- ZnLa2Te (Cmcm): r2SCAN+rVV10 field gradient Vzz (Zn) 2.42 ×10²¹ V/m², field gradient's asymmetry (Zn) 0.77, quadrupole coupling size (Zn) 7.13 MHz, highest NQR line (Zn) 1.96 MHz, field gradient Vzz (Te) -0.82 ×10²¹ V/m², field gradient's asymmetry (Te) 0.63